Simulation summary

We ran r2SCAN+rVV10 on KCdAcCl₆ in P3̄1c and found that its shortest Cd–Cl distance is 2.64 angstrom, its shortest Ac–Cl distance is 2.89 angstrom and its shortest K–Cl distance is 3.09 angstrom. When BaSr₅Ca₆ in C2/m is calculated with DFT-r2SCAN, the minimum Ca–Ca interatomic distance is 4.11 angstrom, the shortest Ba–Sr distance is 4.13 angstrom and the minimum Sr–Sr interatomic distance is 4.13 angstrom.